First-principles data

With r2SCAN, we obtain for Mn2Li6O7 (P-1) a magnetic moment of 0.00 μB per formula unit. Calculations on alpha-ThCl4 with r2SCAN+rVV10 yield a magnetic moment of 0.00 μB per formula unit. With r2SCAN+rVV10, we obtain for Tc3Cs2Ge3 (P-6m2) (remark: the magnetic order is undecided) a magnetic moment of 0.00 μB per formula unit. With PBE+U, we obtain for FeRbBO3 (P212121) a magnetic moment of 0.00 μB per formula unit. With r2SCAN+rVV10, we obtain for HgCaCs2F6 (Fm-3m) a magnetic moment of 0.00 μB per formula unit. With r2SCAN, we obtain for CoFe2BO5 (P-1) (remark: another spin order may be lower) a magnetic moment of 6.00 μB per formula unit. With r2SCAN+rVV10, we obtain for CuBaSF (P4/nmm) a magnetic moment of 0.00 μB per formula unit. Calculations on TaNbCo4 (P-6m2) with PBEsol (remark: another spin order may be lower) yield a magnetic moment of 1.01 μB per formula unit.